Calculated properties

Compound, Space group, System, Method, Remark, Result
Zr3Ru4Sb(01-12), R-3m, "top layer half a layer of Zr, then 2 Ru", DFT (r2SCAN), -, surface energy per unit area 1.9 J/m2
ZnInON, Pmc2_1, -, DFT (r2SCAN), "may be too low, without LO-TO splitting", phonon cutoff frequency 603 1/cm
FrAs4O6I, P6/mmm, -, r2SCAN+rVV10, -, volume per atom 20 Å³/atom
MnAg2Zn4, Cmmm, -, DFT (r2SCAN), -, reflectance at 450 nm 71 %; reflectance at 550 nm 64 %; reflectance at 633 nm 65 %; reflectance at 650 nm 65 %
La2PdCuZn4, Amm2, -, DFT (r2SCAN), -, shear modulus G 26.2 GPa; Young modulus 70.6 GPa; Poisson ratio (ν) 0.34; ρ_calc 7.57 g cm⁻³; bulk modulus B 73.1 GPa; universal anisotropy index A^U 1.4
LiDyZrS4, Imma, -, DFT (r2SCAN), -, energy separation between the two highest valence bands 0.04 eV
La3Ag3Bi4(310), I-43d, -, DFT (r2SCAN), -, surface energy per unit area 0.8 J/m2
Li2MgNi3H9, P-3m1, +3% biaxial strain in the (0001) plane, DFT (r2SCAN), -, strain perpendicular to the (0001) plane -2.259 %
SrCaFe2O5, Pna2_1, -, r2SCAN+U, -, Fe 3d PDOS per atom integrated over occupied states 5.7; occupied Fe 3d band center relative to the valence band maximum -5.78 eV; O 2p PDOS per atom integrated over occupied states 5.3; occupied O 2p band center relative to the valence band maximum -2.85 eV
Rb3HoY2Te6, C2/m, -, r2SCAN+rVV10 shifted to the HSE06 gap, -, RI (long-wavelength limit) 2.45; ε_inf 6.00; refractive index n (λ = 589 nm) 2.72; long-wavelength birefringence 0.140; Δn at 589 nm 0.247; lowest photon energy with direct absorption coefficient α_dir ≥ 1 μm⁻¹ 2.96 eV
CaSnN2, I-42d, -, DFT (r2SCAN), -, ΔH_f -0.6 eV atom⁻¹
ordered InP0.2Sb0.8, I-4, -, HSE12, -, theoretical minimum vertical band gap 0.632 eV
BaZn2GaSi, I4mm, -, DFT (r2SCAN), -, Ba 5d PDOS at E_F (states/eV/Ba atom) 0.39; Zn 3d PDOS at E_F (states/eV/Zn atom) 0.013; Ga 4s PDOS at E_F (states/eV/Ga atom) 0.024; Ga 4p PDOS at E_F (states/eV/Ga atom) 0.53; Si 3p PDOS at E_F (states/eV/Si atom) 0.33
Nb3WB4, Cm, -, PET-OMat-S (machine-learned potential), -, bulk elastic modulus 274 GPa
Na2AgCuF6, P2_1/c, -, hybrid DFT (HSE06), -, theoretical VBM–CBM gap 1.3 eV
cubic GeTe (110) on CuInS2 (101), -, -, r2SCAN+rVV10, -, W_sep 0.54 J/m2; minimum atom–atom distance between film and substrate 2.42 Å; interface dipole Δ -0.63 eV